Calculated properties

Crystal & Symmetry & System & Method & Result & experiment \\
\hline
FeCo$_3$Ir & C2/m & - & r²SCAN & bandgap calculated with spin–orbit coupling (SOC) 0.00 eV & - \\
Sc$_4$Pt$_5$Cu & P4/mmm & - & r²SCAN & bandgap calculated with spin–orbit coupling (SOC) 0.00 eV & - \\
(H$_3$O)$_8$CuSn$_4$Cl$_{23}$·32H$_2$O & P1 & - & HSE & bandgap calculated with spin–orbit coupling (SOC) 2.81 eV & - \\
ZrWFe$_4$ & F$\bar{4}$3m & - & r²SCAN & bandgap calculated with spin–orbit coupling (SOC) 0.00 eV & - \\
VWP$_2$ & P$\bar{3}$m1 & - & r²SCAN & bandgap calculated with spin–orbit coupling (SOC) 0.00 eV & - \\
BiSnSe & Cm & - & r²SCAN+rVV10 & bandgap calculated with spin–orbit coupling (SOC) 0.00 eV & - \\
Mg$_2$IrPd & P4/mmm & - & r²SCAN & bandgap calculated with spin–orbit coupling (SOC) 0.00 eV & - \\
Y$_4$Pd$_{15}$Sn & P4/mmm & - & r²SCAN & bandgap calculated with spin–orbit coupling (SOC) 0.00 eV & - \\
Ba$_2$Pd$_6$AuSb & C2/m & - & HSE & bandgap calculated with spin–orbit coupling (SOC) 0.00 eV & - \\
BaPbI & R$\bar{3}$m & - & HSE & bandgap calculated with spin–orbit coupling (SOC) 0.21 eV & - \\
Ni$_{15}$Zn$_4$Sn & P4/mmm & - & r²SCAN & bandgap calculated with spin–orbit coupling (SOC) 0.00 eV & - \\
CoPdSb$_6$ & C2/m & - & r²SCAN+rVV10 & bandgap calculated with spin–orbit coupling (SOC) 0.00 eV & - \\
CdSe$_{0.629}$S$_{0.371}$ & F$\bar{4}$3m & random solid solution & HSE & bandgap calculated with spin–orbit coupling (SOC) 1.62 eV; calculated band-gap bowing 0.18 eV & - \\
Mg$_2$ZrSn & P4/mmm & - & r²SCAN & bandgap calculated with spin–orbit coupling (SOC) 0.00 eV & - \\
Ca$_3$LaAu$_2$ & Pmc2$_1$ & - & r²SCAN & bandgap calculated with spin–orbit coupling (SOC) 0.00 eV & - \\
Mn$_2$Sb$_3$Te & Pm & - & r²SCAN & bandgap calculated with spin–orbit coupling (SOC) 0.00 eV & - \\
BaAu$_2$Ga$_3$ & C2/m & - & r²SCAN & bandgap calculated with spin–orbit coupling (SOC) 0.00 eV & - \\
La$_2$Pt & Pnma & - & r²SCAN & bandgap calculated with spin–orbit coupling (SOC) 0.00 eV & - \\
Cd$_{0.864}$Ge$_{0.136}$Se & P6$_3$mc & random solid solution & HSE & bandgap calculated with spin–orbit coupling (SOC) 1.13 eV & - \\
Ba2EuReO6 & Fm-3m & - & r²SCAN & bandgap calculated with spin–orbit coupling (SOC) 0.00 eV & - \\
RuI$_2$Br & Ama2 & - & r²SCAN+rVV10 & bandgap calculated with spin–orbit coupling (SOC) 0.00 eV & - \\
HgSbP & P3m1 & - & HSE & bandgap calculated with spin–orbit coupling (SOC) 0.00 eV & - \\
SrCa$_2$Au$_3$ & P4/mmm & - & r²SCAN & bandgap calculated with spin–orbit coupling (SOC) 0.00 eV & - \\
Ba$_2$HgBi$_2$ & Cmc2$_1$ & - & r²SCAN+rVV10 & bandgap calculated with spin–orbit coupling (SOC) 0.00 eV & - \\
Hg$_2$TeSe & R3m & - & HSE & bandgap calculated with spin–orbit coupling (SOC) 0.00 eV & - \\
YbPdTl & P$\bar{6}$2m & - & r²SCAN & bandgap calculated with spin–orbit coupling (SOC) 0.00 eV & - \\
Cs3Np3SnS8 & R-3m & - & r²SCAN+rVV10 & bandgap calculated with spin–orbit coupling (SOC) 0.00 eV & - \\
TiFe4Ir & F-43m & - & r²SCAN & bandgap calculated with spin–orbit coupling (SOC) 0.00 eV & - \\
L10 AgSbTe$_2$ & - & - & HSE & bandgap calculated with spin–orbit coupling (SOC) 0.00 eV & AgSbTe2 (rocksalt, Fm-3m): band gap = 0.01 eV \\
Na$_6$Au$_2$O & Fm$\bar{3}$m & - & HSE & bandgap calculated with spin–orbit coupling (SOC) 0.00 eV & - \\
LaThVN4 & Cmcm & - & HSE & bandgap calculated with spin–orbit coupling (SOC) 0.00 eV & - \\
TeSe & I4/m & - & HSE & bandgap calculated with spin–orbit coupling (SOC) 0.00 eV & Se0.5Te0.5 (alloy, P3121): optical gap = 0.75 eV (approximate, nominal composition, optical absorption) \\